First-principles data

PBEsol run on Ir₆CrHf (P4/mmm) finished: net magnetization = 0.07 Bohr magnetons per atom
r2SCAN run on Y3GeO7 (C2221) (remark: the magnetic order is undecided) finished: maximum magnetic moment on an individual atom = 0.42 Bohr magnetons, magnetic polarization J = 0.08 T, ferromagnetic stabilization energy relative to the lowest competing magnetic order = 0.0 meV per magnetic atom
r2SCAN+rVV10 with HSE06 band edges run on ScAlN₂(010) [wurtzite (10-10)] on a HfGeO₄(001) substrate finished: valence band offset (ScAlN₂ relative to HfGeO₄) = 3.10 eV, conduction band offset (ScAlN₂ relative to HfGeO₄) = 1.06 eV
r2SCAN+rVV10 run on C5H5N5 (P21/c) finished: mean Bader atomic volume of carbon = 9.3 Å3, mean Bader atomic volume of hydrogen = 5.4 Å3, mean Bader atomic volume of nitrogen = 13.3 Å3